DFT results

Within DFT-PBEsol, K₂MgCl₂I₂ in No. 139 is found to have a unit cell volume (14 atoms) of 435.9 Å³.